Simulation summary

Formula  Symmetry  System  Functional  Remark  Result  lab value
V$_{2}$W$_{3}$C$_{5}$  #38  -  PBEsol+DMFT  -  Sommerfeld parameter γ 16.76 mJ/(mol K²)  -
Ti$_{2}$VMoSe$_{8}$  #25  -  PBEsol+DMFT  -  Sommerfeld parameter γ 10.42 mJ/(mol K²)  -
Co$_{6}$Pd$_{2}$Ni  #12  -  PBEsol+DMFT  -  Sommerfeld parameter γ 170.64 mJ/(mol K²)  -
TiRhCu  #107  -  r²SCAN  -  energy above the hull (EAH) 31 meV/atom; cohesive energy per atom 5.19 eV atom⁻¹; density of states at the Fermi energy 0.35 per eV per atom; unrenormalized Sommerfeld coefficient γ$_{0}$ 2.49 mJ/(mol K²); density 8.63 g/cm³  -
Ir7Ni  Fm-3m  +3% uniaxial strain along [110]  PBEsol+DMFT  -  Sommerfeld parameter γ 38.304 mJ/(mol K²)  -
SrMo$_{2}$O$_{4}$(AsO$_{4}$)$_{2}$  #14  -  r²SCAN  -  S$_{vib}$ at 50 K 29 J/(mol K); S$_{vib}$ at 100 K 95 J/(mol K); S$_{vib}$ at 200 K 228 J/(mol K); S$_{vib}$ at 298 K 338 J/(mol K); S$_{vib}$ at 600 K 581 J/(mol K); S$_{vib}$ at 1000 K 784 J/(mol K)  -
BaMgZn  #189  -  r²SCAN  -  energy above the hull (EAH) 42 meV/atom; cohesive energy per atom 1.86 eV atom⁻¹; density of states at the Fermi energy 0.77 per eV per atom; unrenormalized Sommerfeld coefficient γ$_{0}$ 5.46 mJ/(mol K²); density 4.06 g/cm³  -
Y$_{2}$CoPt  #123  on the lattice of Y2CoNi  PBEsol+DMFT  -  Sommerfeld parameter γ 17.076 mJ/(mol K²)  -
Ta$_{4}$NbSe$_{4}$  #87  -  PBEsol+DMFT  -  Sommerfeld parameter γ 12.303 mJ/(mol K²)  -
Ag$_{2}$Au$_{6}$Ga  #71  -  r²SCAN  -  energy above the hull (EAH) 93 meV/atom; cohesive energy per atom 3.24 eV atom⁻¹; density of states at the Fermi energy 0.24 per eV per atom; unrenormalized Sommerfeld coefficient γ$_{0}$ 5.22 mJ/(mol K²); density 13.77 g/cm³; ΔH$_{f}$ (incl. SOC) -0.008 eV atom⁻¹  -
Cs2Li2GeO4  P-1  -  r²SCAN  -  S$_{vib}$ at 50 K 36.0 J/(mol K); S$_{vib}$ at 100 K 84.6 J/(mol K); S$_{vib}$ at 200 K 167.4 J/(mol K); S$_{vib}$ at 298 K 233.1 J/(mol K); S$_{vib}$ at 600 K 370.8 J/(mol K); S$_{vib}$ at 1000 K 480.6 J/(mol K)  -
BeP$_{2}$  #92  -  r²SCAN  -  S$_{vib}$ at 50 K 1.2 J/(mol K); S$_{vib}$ at 100 K 8.1 J/(mol K); S$_{vib}$ at 200 K 27.9 J/(mol K); S$_{vib}$ at 298 K 47.1 J/(mol K); S$_{vib}$ at 600 K 91.2 J/(mol K); S$_{vib}$ at 1000 K 127.5 J/(mol K)  -
MgYAu$_{2}$  #225  -  PET-OMAD-S (machine-learned potential)  -  lowest zone-center optical phonon frequency (negative if imaginary) 60.25 cm-1; orientation-averaged linear thermal expansion coefficient α$_{L}$(300 K) 15.36 10⁻⁶/K; thermodynamic Grüneisen parameter γ$_{th}$ at 300 K 2.097; Cp (300 K) 99.16 J/(mol K); entropy at 298.15 K 177.92 J/(mol K)  -
Y$_{2}$Mg$_{3}$Ag$_{4}$  #164  -  r²SCAN  -  energy above the hull (EAH) 36 meV/atom; cohesive energy per atom 3.00 eV atom⁻¹; density of states at the Fermi energy 0.61 per eV per atom; unrenormalized Sommerfeld coefficient γ$_{0}$ 12.96 mJ/(mol K²); density 5.89 g/cm³  -
Co$_{2}$Sn$_{3}$  #194  -  r²SCAN  -  energy above the hull (EAH) 89 meV/atom; cohesive energy per atom 3.76 eV atom⁻¹; density of states at the Fermi energy 0.34 per eV per atom; unrenormalized Sommerfeld coefficient γ$_{0}$ 3.95 mJ/(mol K²); density 8.35 g/cm³; ΔH$_{f}$ (incl. SOC) 0.091 eV atom⁻¹  -
rankinite (Ca$_{3}$Si$_{2}$O$_{7}$)  -  -  r²SCAN  -  S$_{vib}$ at 50 K 10 J/(mol K); S$_{vib}$ at 100 K 47 J/(mol K); S$_{vib}$ at 200 K 134 J/(mol K); S$_{vib}$ at 298 K 210 J/(mol K); S$_{vib}$ at 600 K 379 J/(mol K); S$_{vib}$ at 1000 K 522 J/(mol K)  standard entropy = 50.38 cal/(mol K) (rankinite, 298 K)
MoCo$_{2}$Pt(100) surface  #119  3.7 Å film  PBEsol+DMFT  -  Sommerfeld parameter γ 51.68 mJ/(mol K²)  -
Sc$_{2}$Mg$_{3}$Zn$_{2}$  #65  -  r²SCAN  -  energy above the hull (EAH) 39 meV/atom; cohesive energy per atom 2.50 eV atom⁻¹; density of states at the Fermi energy 0.61 per eV per atom; unrenormalized Sommerfeld coefficient γ$_{0}$ 10.01 mJ/(mol K²); density 3.38 g/cm³  -
BaCuScS$_{3}$  #63  element: Ba  r2SCAN, harmonic  -  r2SCAN first phonon gap ω$_{top}$/ω$_{bottom}$ (no gap = 1) 1; zero-point energy (r2SCAN) 34.6 meV/atom; r2SCAN vibrational entropy at 298 K 190.8 J/(mol K); average vibrational frequency of Ba (r2SCAN) 86 cm-1; r²SCAN average force constant of barium 70 N/m; 1D u$_{rms}$(Ba) at 0 K (r2SCAN) 0.0402 Å  -
V$_{3}$Fe$_{4}$  #139  -  PBEsol+DMFT  -  Sommerfeld parameter γ 105.07 mJ/(mol K²)  -
MoIr$_{2}$Al  #123  -  PBEsol+DMFT  -  Sommerfeld parameter γ 2.784 mJ/(mol K²)  -
Fe$_{5}$WSi$_{4}$  #123  -  PBEsol+DMFT  -  Sommerfeld parameter γ 8.30 mJ/(mol K²)  -
HfIrAu  I4mm  -  r²SCAN  -  energy above the hull (EAH) 99 meV/atom; cohesive energy per atom 6.30 eV atom⁻¹; density of states at the Fermi energy 0.44 per eV per atom; unrenormalized Sommerfeld coefficient γ$_{0}$ 3.09 mJ/(mol K²); density 17.99 g/cm³; ΔH$_{f}$ (incl. SOC) -0.679 eV atom⁻¹  -
Sc3CS2  Immm  -  r²SCAN  -  energy above the hull (EAH) 36 meV/atom; cohesive energy per atom 6.01 eV atom⁻¹; density of states at the Fermi energy 0.28 per eV per atom; unrenormalized Sommerfeld coefficient γ$_{0}$ 3.96 mJ/(mol K²); density 3.63 g/cm³  -
YIn  #166  -  PET-OMAD-S (machine-learned potential)  -  orientation-averaged linear thermal expansion coefficient α$_{L}$(300 K) 15.99 10⁻⁶/K; thermodynamic Grüneisen parameter γ$_{th}$ at 300 K 1.783; Cp (300 K) 49.90 J/(mol K); entropy at 298.15 K 88.16 J/(mol K)  -
VRuB  #189  -  r²SCAN  -  energy above the hull (EAH) 94 meV/atom; cohesive energy per atom 6.24 eV atom⁻¹; density of states at the Fermi energy 0.46 per eV per atom; unrenormalized Sommerfeld coefficient γ$_{0}$ 3.24 mJ/(mol K²); density 8.39 g/cm³  -
UPdGe  Pnma  -  r²SCAN  -  energy above the hull (EAH) 0.0 meV/atom; cohesive energy per atom 5.14 eV atom⁻¹; density of states at the Fermi energy 0.63 per eV per atom; unrenormalized Sommerfeld coefficient γ$_{0}$ 4.44 mJ/(mol K²); density 11.46 g/cm³; ΔH$_{f}$ (incl. SOC) -0.655 eV atom⁻¹  -
AuBiSb  #5  -  r2SCAN+rVV10  -  energy above the hull (EAH) 53 meV/atom; cohesive energy per atom 3.03 eV atom⁻¹; density of states at the Fermi energy 0.32 per eV per atom; unrenormalized Sommerfeld coefficient γ$_{0}$ 2.25 mJ/(mol K²); density 10.33 g/cm³; ΔH$_{f}$ (incl. SOC) 0.052 eV atom⁻¹  -
cubic perovskite BaNbO3  Pm-3m  at 3 GPa  PBEsol+DMFT  -  Sommerfeld parameter γ 4.275 mJ/(mol K²)  -
ScCuAgIn  #216  -  r²SCAN  -  energy above the hull (EAH) 36 meV/atom; cohesive energy per atom 3.61 eV atom⁻¹; density of states at the Fermi energy 0.37 per eV per atom; unrenormalized Sommerfeld coefficient γ$_{0}$ 3.48 mJ/(mol K²); density 7.77 g/cm³  -
CoMnSeO$_{6}$  #15  -  r2SCAN+U  -  Cv (T = 50 K) 9.9 J/(mol K); Cv (T = 100 K) 42.3 J/(mol K); Cv (T = 200 K) 109.8 J/(mol K); Cv (T = 298 K) 153.9 J/(mol K); Cv (T = 600 K) 202.5 J/(mol K); Cv (T = 1000 K) 216.0 J/(mol K)  -
melt-quenched amorphous Ni$_{55}$Ir$_{18}$P$_{18}$Ta$_{9}$  -  -  r²SCAN  a learned potential made the glass  DOS at E$_{F}$ 0.63 per eV per atom; bare band specific-heat coefficient γ$_{b}$ 1.8 ×10⁻⁴ k_B/K per atom  -